Simulation summary

Within PBEsol+DMFT, Ga3HfRh6Zr2 in Immm, #71 is found to have a linear specific heat coefficient γ of 8.12 mJ/(mol K²).